We ran r²SCAN on tetragonal NbPd2Ag in P4/mmm, tetragonal and found that its nearest neighbours (Nb–Pd) is 2.78 Å and its nearest neighbours (Ag–Ag) is 2.86 Å.